Computed values

Mn2Pd (Cmmm) was studied in r2SCAN, where its volume of the conventional unit cell equals 177.4 Å³ and its number of atoms in the cell equals 12.

Ca2PdAu (Fm-3m) was studied in AM05, where its volume of the unit cell equals 353.3 Å³ and its number of atoms in the cell equals 16.

Within r2SCAN, antifluorite Li2Se (Fm-3m) is found to have a unit-cell volume of 214.4 Å³ and a number of formula units Z of 4.

Within MACE-MPA-0 (machine-learned potential), SrLaInO4 (I4mm) is found to have a conventional cell volume (14 atoms) of 219.1 Å³.